First-principles data

Calculations on ZnSiP in Cm (at 300 K) with r²SCAN+rVV10 yield a lattice thermal conductivity of 12 W/(m K), an isotopically pure lattice thermal conductivity of 13 W/(m K), a lattice thermal conductivity in 100 nm grains of 8.8 W/(m K), a lattice thermal diffusivity of 6.4 mm²/s, an isochoric heat capacity of 1.90 MJ/(m³ K) and a heat capacity weighted anharmonic linewidth percent of frequency of 1.2.
With DFT (r2SCAN), we obtain for zinc metagermanate in #15 (T/K = 300) a lattice thermal conductivity (a) of 3.8 W/(m K), a lattice thermal conductivity (b) of 3.5 W/(m K) and a lattice thermal conductivity (c) of 5.0 W/(m K).
With DFT (r2SCAN), we obtain for alumina in #61 (T/K = 300) a lattice thermal conductivity (a) of 22 W/(m K), a lattice thermal conductivity (b) of 18 W/(m K) and a lattice thermal conductivity (c) of 18 W/(m K). Experiment gives Al2O3 (corundum, R-3c) a thermal conductivity of 0.3 W/(cm K), or 30 W/(m K) (in the basal plane, 298 K). Experiment gives Al2O3 (α, corundum, R-3c) a thermal conductivity of 33 W/(m K) (single crystal, along c, undoped).
With DFT (r2SCAN), we obtain for GdYV2O8 in #119 (T/K = 300) a lattice thermal conductivity (a) of 7.2 W/(m K), a lattice thermal conductivity (b) of 7.2 W/(m K) and a lattice thermal conductivity (c) of 8.8 W/(m K).
Calculations on silver chromite in #13 (T/K = 600) with r²SCAN+U yield a lattice thermal conductivity (a) of 18 W/(m K), a lattice thermal conductivity (b) of 18 W/(m K) and a lattice thermal conductivity (c) of 18 W/(m K).
Calculations on SnSiO3 in #13 (T/K = 600) with DFT (r2SCAN) yield a lattice thermal conductivity (a) of 0.86 W/(m K), a lattice thermal conductivity (b) of 0.97 W/(m K) and a lattice thermal conductivity (c) of 0.94 W/(m K).
With DFT (r2SCAN), we obtain for AgTeO4 in #14 (T/K = 600) a lattice thermal conductivity (a) of 4.0 W/(m K), a lattice thermal conductivity (b) of 5.8 W/(m K) and a lattice thermal conductivity (c) of 8.6 W/(m K).
Calculations on Ba3Si2B6O16 in P-1 (at 300 K) with DFT (r2SCAN) yield a lattice thermal conductivity of 3.5 W/(m K), an isotopically pure lattice thermal conductivity of 3.5 W/(m K), a lattice thermal conductivity in 100 nm grains of 2.7 W/(m K), a lattice thermal diffusivity of 1.6 mm²/s, an isochoric heat capacity of 2.11 MJ/(m³ K) and a heat capacity weighted anharmonic linewidth percent of frequency of 1.6.
With r²SCAN+rVV10, we obtain for Sc2CF2 in #164 (T/K = 600) a lattice thermal conductivity of 5.0 W/(m K), an isotopically pure lattice thermal conductivity of 5.0 W/(m K), a lattice thermal conductivity in 100 nm grains of 4.5 W/(m K), a lattice thermal diffusivity of 1.6 mm²/s, an isochoric heat capacity of 3.21 MJ/(m³ K) and a heat capacity weighted anharmonic linewidth percent of frequency of 5.4.
Calculations on KNdGeS4 in #4 (T/K = 300) with r²SCAN+rVV10 yield a lattice thermal conductivity of 0.96 W/(m K), an isotopically pure lattice thermal conductivity of 0.97 W/(m K), a lattice thermal conductivity in 100 nm grains of 0.78 W/(m K), a lattice thermal diffusivity of 0.65 mm²/s, an isochoric heat capacity of 1.47 MJ/(m³ K) and a heat capacity weighted anharmonic linewidth percent of frequency of 3.2.
Calculations on CaGeSeO6 in #149 (T/K = 300) with DFT (r2SCAN) yield a lattice thermal conductivity of 14 W/(m K), an isotopically pure lattice thermal conductivity of 14 W/(m K), a lattice thermal conductivity in 100 nm grains of 8.7 W/(m K), a lattice thermal diffusivity of 5.4 mm²/s, an isochoric heat capacity of 2.50 MJ/(m³ K) and a heat capacity weighted anharmonic linewidth percent of frequency of 0.96.
With DFT (r2SCAN), we obtain for SrLa2S2F4 in #139 (T/K = 300) a lattice thermal conductivity (a) of 4.1 W/(m K), a lattice thermal conductivity (b) of 4.1 W/(m K) and a lattice thermal conductivity (c) of 3.2 W/(m K).